{"formula": "zinc-blende SiGe", "sg": "F-43m, cubic", "case": "Sb–Sn defect pair (Sb_Si–Sn_Ge), ordered alloy structure", "xc": "hybrid DFT (HSE06)", "M_tot (q = +1) [Bohr magnetons]": 0}
{"formula": "molybdenite (MoS2)", "sg": "P63/mmc, hexagonal", "case": "O–O defect pair (O_S–O_S)", "xc": "hybrid DFT (HSE06)", "M_tot (q = 0) [Bohr magnetons]": 0}
{"formula": "romarchite (SnO)", "case": "In atom occupying a Sn lattice site", "xc": "hybrid DFT (HSE06)", "M_tot (q = -1) [Bohr magnetons]": 0}
{"formula": "HfZrO4", "sg": "Pc", "case": "Sr on Hf's site next to Y on Hf's site, an ordered alloy", "xc": "hybrid DFT (HSE06)", "remark": "the host may rearrange around Sr_Hf–Y_Hf(+2); another spin is within 0.1 eV", "M_tot (q = +2) [Bohr magnetons]": 3}
{"formula": "monoclinic Ga2O3", "case": "C–Ca defect pair (C_O–Ca_Ga)", "xc": "hybrid DFT (HSE06)", "remark": "the host may rearrange around C_O–Ca_Ga(+3); C_O–Ca_Ga(+3) may not be converged", "M_tot (q = +3) [Bohr magnetons]": 0}
{"formula": "rutile GeO2", "sg": "P42/mnm, tetragonal", "case": "Al–N defect pair (Al_Ge–N_O)", "xc": "hybrid DFT (HSE06)", "M_tot (q = -1) [Bohr magnetons]": 1, "M_tot (q = -2) [Bohr magnetons]": 0}
{"formula": "wurtzite GaN", "sg": "P63mc, hexagonal", "case": "native N interstitial", "xc": "hybrid DFT (HSE06)", "M_tot (q = +3) [Bohr magnetons]": 0, "M_tot (q = +2) [Bohr magnetons]": 1, "M_tot (q = +1) [Bohr magnetons]": 2, "M_tot (q = 0) [Bohr magnetons]": 1, "M_tot (q = -1) [Bohr magnetons]": 0}
{"formula": "β-Si3N4", "case": "Al–B defect pair (Al_Si–B_Si)", "xc": "hybrid DFT (HSE06)", "M_tot (q = 0) [Bohr magnetons]": 0, "M_tot (q = -1) [Bohr magnetons]": 1, "M_tot (q = -2) [Bohr magnetons]": 0}
{"formula": "alpha-Al2O3", "sg": "R-3c", "case": "Si on Al's site next to interstitial H", "xc": "hybrid DFT (HSE06)", "M_tot (q = +2) [Bohr magnetons]": 0, "M_tot (q = 0) [Bohr magnetons]": 0, "M_tot (q = -1) [Bohr magnetons]": 1}
{"formula": "periclase (MgO)", "case": "Al–F defect pair (Al_Mg–F_O)", "xc": "hybrid DFT (HSE06)", "M_tot (q = +2) [Bohr magnetons]": 0, "M_tot (q = 0) [Bohr magnetons]": 0}
{"formula": "polar orthorhombic HfO2", "sg": "Pca21, orthorhombic", "case": "La–Ta defect pair (La_Hf–Ta_Hf)", "xc": "hybrid DFT (HSE06)", "remark": "the host may rearrange around La_Hf–Ta_Hf(+2); another spin is within 0.1 eV", "M_tot (q = +2) [Bohr magnetons]": 2}